Crystal, Symmetry, Functional, Result
B1 sodium fluoride, -, GGA-PBE, volume of the unit cell (Z = 4) 103.6 Å³; volume per atom 12.95 Å³
W3TaSi2C6, No. 156, MACE-MPA-0 (machine-learned potential), volume of the unit cell (Z = 1) 144.8 Å³; volume per atom 12.06 Å³
C54 titanium digermanide, -, r2SCAN meta-GGA, volume of the unit cell (24 atoms) 379.7 Å³; volume per atom 15.82 Å³
hexagonal nickel antimonide, -, GGA-PBEsol, volume of the unit cell 67.34 Å³; number of formula units Z 2; volume per atom 16.84 Å³
Sr3PtI3, No. 11, r2SCAN+rVV10, volume of the unit cell (14 atoms) 536.2 Å³; volume per atom 38.30 Å³
MoNi3, P63/mmc, AM05, volume of the unit cell (8 atoms) 91.37 Å³
BaMgSeS, No. 25, DFT-LDA, volume of the unit cell (8 atoms) 205.5 Å³; volume per atom 25.69 Å³
ordered Sn0.0625Ge0.0625Si0.875, No. 8, GGA-PBEsol, volume of the unit cell (32 atoms) 672.8 Å³; volume per atom 21.02 Å³
Sr2Ag, No. 140, PET-MAD-S 1.6 (machine-learned potential), volume of the unit cell 454.6 Å³; number of atoms in the cell 12
silicon carbide, No. 44, GFN1-xTB (tight binding), volume of the unit cell 138.1 Å³; number of atoms in the cell 12
CoAlO3, C2/m, r2SCAN+U, volume of the unit cell 186.4 Å³; number of formula units Z 4; volume per atom 9.320 Å³
Cd2Ge2P3Sb, No. 5, DFT-LDA, volume of the unit cell 375.4 Å³; number of formula units Z 2; volume per atom 23.46 Å³